First-principles data

Within r2SCAN meta-GGA, a neutral In vacancy (V_In) in antiperovskite InSc3N (In-rich) is found to have a formation energy of the unrelaxed defect of 4.56 eV. Mo3Nb in Cmcm was studied in MS-B86bl, where its theoretical Eg equals 0.00 eV. Within r2SCAN meta-GGA, orthorhombic CuCo3Ti4 in Pmmm, No. 47 is found to have an ε″ (interband, 0.5 eV) of 49, an ε″ (interband, 0.75 eV) of 38, an ε″ (interband, 1 eV) of 19, an ε″ (interband, 1.25 eV) of 15, an ε″ (interband, 1.5 eV) of 15 and an ε″ (interband, 2 eV) of 16. Within r²SCAN+rVV10, rhombohedral Ba2NBr in R3m, No. 160 is found to have an energy above the hull (EAH) of 6 meV/atom, a cohesive energy per atom of 4.18 eV per atom and a mass density of 5.38 g/cm^3. VRh4Zn3 in R-3m was studied in r2SCAN meta-GGA, where its product of resistivity and electron mean free path along the least favourable axis equals 27.0 ×10⁻¹⁶ Ω m². Sc4Ir3In in P4/mmm was studied in r2SCAN meta-GGA, where its ΔEf equals -0.91 eV per atom. Within DFT (PBEsol), tetragonal ZnCaCl4 in I4_1/a, No. 88 is found to have an electron effective mass m* of 0.40 m0. monoclinic ScCa2NaBr8 in P2/m, No. 10 was studied in r²SCAN+rVV10 shifted to the HSE06 gap, where its refractive index extrapolated to infinite wavelength equals 1.83, its clamped-ion dielectric permittivity ε(∞) equals 3.34, its real part of the complex refractive index at 589 nm equals 1.87, its long-wavelength birefringence equals 0.030, its Δn(589 nm) equals 0.034 and its Abbe number Vd equals 25. Within r2SCAN meta-GGA, monoclinic Bi2W3O16Te2 in C2/c, No. 15 is found to have a DOS effective mass md* of the conduction band of 9.1 m0, a conduction band effective density of states Nc at room temperature of 6.9e+20 cm⁻³, an energy offset of the second conduction band from the first of 0.00 eV, an effective mass of holes of 6.2 m0, a hole density-of-states effective mass of 6.7 m0 and a Nv at room temperature of 4.4e+20 cm⁻³. monoclinic IrSrO3 in C2/c, No. 15 was studied in r2SCAN meta-GGA, where its mass density equals 8.86 g/cm^3. trigonal BiSbSSe2 in P3m1, No. 156 (fixed InSbSSe2 cell) was studied in DFT-LDA, where its lowest optical phonon frequency at Γ (imaginary shown as negative) equals 58.15 cm-1. Electrons in Ba3Pt2ZrO9 in P63/mmc was studied in HSE06 with spin–orbit coupling, where its Seebeck coefficient at 900 K and a carrier concentration of 1e+18 cm⁻³ equals -830 μV/K, its Seebeck coefficient at 900 K and a carrier concentration of 1e+19 cm⁻³ equals -632 μV/K, its Seebeck coefficient at 900 K and a carrier concentration of 1e+20 cm⁻³ equals -434 μV/K and its Seebeck coefficient at 900 K and a carrier concentration of 1e+21 cm⁻³ equals -241 μV/K. Within DFT (PBEsol), Y3InN in Pm-3m is found to have a ΔEf of -1.12 eV per atom. Within r²SCAN+rVV10, monoclinic Zn2CdMg3Te6 in Cm, No. 8 (remark: doubtful: it includes the strain energy of another functional's geometry) is found to have a ΔEf of -0.76 eV per atom. orthorhombic KHC4O4F2 in Pbcm, No. 57 was studied in r²SCAN+rVV10 (remark: has imaginary modes; without LO-TO splitting), where its highest-frequency Γ mode without LO–TO splitting equals 1758 cm-1. monoclinic ScY5N6 in C2/m, No. 12 was studied in r2SCAN meta-GGA, where its electron effective mass m* equals 0.23 m0. cubic ZrHf3BN3 in Pm-3m, No. 221 was studied in r2SCAN meta-GGA, where its principal EFG component Vzz at the N site equals 0.19 ×10²¹ V/m², its nitrogen electric field gradient (EFG) asymmetry parameter equals 0.00, its N quadrupolar coupling magnitude equals 0.096 MHz and its frequency of the uppermost N NQR line equals 0.072 MHz. Within r2SCAN meta-GGA, SrMg11Pt in C2/m is found to have an average Bader volume per Sr atom of 22.1 Å3, an average Bader volume per Mg atom of 15.6 Å3 and an average Bader volume per Pt atom of 74.4 Å3. Cu2C2N2SeS in Pm was studied in r2SCAN meta-GGA, where its cell volume per atom equals 18.2 Å3/atom. Within HSE06 hybrid DFT, triclinic NbRb2S3 in P-1, No. 2 is found to have a theoretical minimum direct energy gap of 2.15 eV and a bandgap calculated with spin–orbit coupling (SOC) of 1.94 eV. Within r2SCAN meta-GGA, Nb3V3Sb2 in R32 is found to have a total magnetic moment per atom of 0.00 Bohr magnetons per atom. Within r2SCAN meta-GGA, ZnInGaSe2S2 in C2 (at 300 K) is found to have a frequency ω at which the normalized cumulative κL of 100 nm grains reaches 50% of 48 cm-1 and a frequency ω at which the normalized cumulative κL of 100 nm grains reaches 90% of 85 cm-1. orthorhombic PdZn2Ru in Cmmm, No. 65 was studied in optPBE-vdW, where its D(E) averaged from about 0.4 eV below to about 0.4 eV above EF equals 0.862 states/eV per atom. tetragonal Zn2Pd8Se in P4/mmm, No. 123 was studied in r2SCAN meta-GGA, where its principal EFG component Vzz at the Zn site equals -0.08 ×10²¹ V/m², its zinc electric field gradient (EFG) asymmetry parameter equals 0.00, its Zn quadrupolar coupling magnitude equals 0.229 MHz, its frequency of the uppermost Zn NQR line equals 0.069 MHz, its principal EFG component Vzz at the Se site equals -1.21 ×10²¹ V/m² and its selenium electric field gradient (EFG) asymmetry parameter equals 0.00. MnNi5Ga4 in P4/mmm was studied in r2SCAN meta-GGA (remark: doubtful: it includes the strain energy of another functional's geometry), where its ΔEf equals -0.35 eV per atom. monoclinic TiCaGe2O7 in C2, No. 5 (+0.5% biaxial strain parallel to (001)) was studied in HSE06+BSE, where its binding energy Eb of the lowest-energy direct exciton equals 1.175 eV, its lowest optically allowed excitonic transition energy equals 3.920 eV and its BSE refractive index at 589 nm equals 2.102. Within r2SCAN meta-GGA, SrY5Ag6 in Cmmm is found to have a theoretical Eg of 0.00 eV. Within r2SCAN meta-GGA, GaTa2C MAX phase in P6_3/mmc, No. 194 is found to have a superconducting gap parameter Δ of 0.10 meV, a λL of 47 nm, a coherence length of 820 nm, an electronic specific heat coefficient γ including electron-phonon enhancement of 5.3 mJ/(K² mol of formula units), a N(EF) for both spins of 0.39 per eV per atom and a Drude plasma frequency of 5.0 eV. Within r²SCAN shifted to the HSE06 gap, orthorhombic Na5CuO5C in Pmm2, No. 25 is found to have a threshold energy for direct absorption of 1 per micrometer of 3.79 eV, a theoretical optical absorption onset relative to Eg of 0.54 eV, a threshold energy for direct absorption of 10 per micrometer of 4.90 eV, a direct absorption coefficient at 589 nm of 0.00 per μm and a theoretical maximum power conversion efficiency of a 0.5 μm thick solar cell from direct absorption of 0.5 %. orthorhombic ordered CsBr0.25Cl0.75 in Cmmm, No. 65 was studied in r²SCAN+rVV10, where its cell volume per atom equals 42.9 Å3/atom. C10H10MnN4O10 in P21/c was studied in r²SCAN+rVV10 shifted to the HSE06 gap, where its threshold energy for direct absorption of 1 per micrometer equals 4.90 eV, its theoretical optical absorption onset relative to Eg equals 1.51 eV, its threshold energy for direct absorption of 10 per micrometer equals 5.51 eV, its direct absorption coefficient at 589 nm equals 0.00 per μm and its theoretical maximum power conversion efficiency of a 0.5 μm thick solar cell from direct absorption equals 0.7 %. Within r2SCAN meta-GGA, tetragonal AlIrNiNb in I-4m2, No. 119 is found to have a theoretical Eg of 0.00 eV.